With DD-RSH-CAM, we obtain for a vacant O site (VO) in orthorhombic CsTaB2O6 [No. 31] (site 2a at 0 0.04 0.38) (remark: further charges may be stable) a transition level above valence band (+2/+1) of 5.60 eV and a transition level below conduction band (+2/+1) of 1.42 eV.
Calculations on orthorhombic PrScO3 with DFT (r2SCAN) yield a highest phonon frequency of 670 cm-1, a mean phonon frequency of 323 cm-1, a Debye temperature of the mean phonon frequency of 619 K, a widest phonon gap of 64 cm-1, a zero point energy of 60.0 meV/atom and an isochoric specific heat at 298 K of 0.427 J/(g K).